Task: estimate the r2SCAN+U result for orthorhombic vanadium(III) phosphate (Cmcm) (at a temperature of 600 K).
Answer: median mean free path Λ of thermal energy carriers 18 nm, median v_g of heat-carrying phonons 4.0 km s⁻¹ and median heat-carrier lifetime 4.3 ps

Q: What does r2SCAN+rVV10 give for tetragonal MgIn2SnAs4 (I-42m) (at a temperature of 600 K)?
A: The median mean free path Λ of thermal energy carriers is 130 nm, the median v_g of heat-carrying phonons is 2.1 km s⁻¹ and the median heat-carrier lifetime is 51 ps.